Calculated properties

crystal; space group; functional; remark; K/G; longitudinal sound velocity v_L [km/s]; transverse wave speed c_T [km/s]; average sound velocity [km/s]; θ_D [K]; theoretical minimum κ_L [W/m·K]
La2CoGaO6; R-3; r2SCAN+U; -; 2.63; 6.32; 3.18; 3.56; 472; 1.4
Dy3Pt2Ga9; Immm; r2SCAN; metallic, and in good metals electrons carry most of the heat; 1.67; 4.29; 2.48; 2.75; 312; 0.75
C9H6Cu3O9; P2_1/m; r2SCAN+rVV10; -; 1.84; 4.97; 2.79; 3.10; 431; 1.3
CaAg5Al7; Imm2; r2SCAN; metallic, and in good metals electrons carry most of the heat; 1.74; 5.40; 3.08; 3.42; 391; 0.95
BaAgTeF; P4/nmm; r2SCAN+rVV10; -; 2.67; 3.33; 1.66; 1.87; 191; 0.44
Zr3PdAu2Al3; P-62m; r2SCAN; metallic, and in good metals electrons carry most of the heat; 2.02; 5.30; 2.89; 3.23; 365; 0.89
Pd4Pt4Sn; I4/mmm; r2SCAN; metallic, and in good metals electrons carry most of the heat; 3.92; 4.27; 1.86; 2.11; 252; 0.72
CaV2Ir2; I4/mmm; r2SCAN; metallic, and in good metals electrons carry most of the heat; 2.63; 4.80; 2.41; 2.70; 306; 0.77